Computed values

[r²SCAN] Nb (columbium) (Cccm): ħω_ph at 50% of cumulative ρ(77 K) = 12 meV
[r²SCAN] hP12-WB2 (P63/mmc): ħω_ph at 50% of cumulative ρ(77 K) = 19 meV
[PBEsol + SOC] Nb4AuIn (Cmmm): ħω_ph at 50% of cumulative ρ(77 K) = 17 meV
[r²SCAN] CaYPt2 (P4/mmm): ħω_ph at 50% of cumulative ρ(77 K) = 7.5 meV
[r²SCAN] Hf6CoBi2 (P-62m): ħω_ph at 50% of cumulative ρ(77 K) = 6.7 meV
[r²SCAN] NbSiAs (P4/nmm): ħω_ph at 50% of cumulative ρ(77 K) = 16 meV
[r²SCAN] D024 ZrPd3 (P63/mmc): ħω_ph at 50% of cumulative ρ(77 K) = 16 meV
[r²SCAN] ZnAl3 (R-3m): ħω_ph at 50% of cumulative ρ(77 K) = 14 meV
[r²SCAN] CaAuIn2 (Cmcm): ħω_ph at 50% of cumulative ρ(77 K) = 8.6 meV
[PBEsol + SOC] LuAgSn (P-62m): ħω_ph at 50% of cumulative ρ(77 K) = 9.4 meV
[r²SCAN] TaW (Fd-3m): ħω_ph at 50% of cumulative ρ(77 K) = 18 meV